Calculated properties

C14H11LiO4 [P-1] by r2SCAN+rVV10 → volume of the conventional unit cell 574.8 Å³, number of atoms in the cell 60
Cs6Pb5InBr18 [P2_1] by r2SCAN+rVV10 → volume of the conventional unit cell 2320 Å³, number of atoms in the cell 60
MgCu2SiS2TeSe [P1] by optB88-vdW → volume of the conventional unit cell 180.3 Å³, number of formula units Z 1
MgIn2 [I4/mmm] by r2SCAN → volume of the conventional unit cell 143.4 Å³, number of formula units Z 2
LuIr2GeSi [P4/nmm] by PBE → volume of the conventional unit cell (Z = 2) 172.0 Å³
MgCdInGa3O8 [R3m] by PBEsol → volume of the conventional unit cell (hexagonal axes, 42 atoms) 484.4 Å³, volume per atom 11.53 Å³
Ni2AgAl4 [I4mm] by PET-OMat-S (machine-learned potential) → volume of the conventional unit cell 196.7 Å³, number of formula units Z 2
NbAu4 [C2/m] by HSE06 → volume of the conventional unit cell (10 atoms) 173.0 Å³
ReOsB4 [Pmm2] by r2SCAN → volume of the conventional unit cell (6 atoms) 54.78 Å³, volume per atom 9.130 Å³
MoNb2N3 [P-62m] by PET-OMAD-S (machine-learned potential) → volume of the conventional unit cell 122.6 Å³, number of atoms in the cell 12, volume per atom 10.22 Å³
YIn7N8 [P3m1] by r2SCAN+rVV10 → volume of the conventional unit cell (Z = 1) 252.3 Å³, volume per atom 15.77 Å³
W5Co2MnNi2 [P4/mmm] by MACE-MPA-0 (machine-learned potential) → volume of the conventional unit cell (Z = 1) 133.3 Å³
SiGe2N4 [P2_1/m] by MACE-MPA-0+D3(BJ) (machine-learned potential) → volume of the conventional unit cell 164.4 Å³, number of formula units Z 2, volume per atom 11.74 Å³
dwornikite (H2NiSO5) by PBE → volume of the conventional unit cell (Z = 4) 354.6 Å³
Ba2N [R-3m] by rVV10 → volume of the conventional unit cell (hexagonal axes) 314.0 Å³, number of formula units Z 3
SeS2 [C2] by rev-vdW-DF2 (remark: doubtful: it relaxed to a cell whose proportions differ from the given one's by over 8%) → volume of the conventional unit cell 143.5 Å³, number of atoms in the cell 6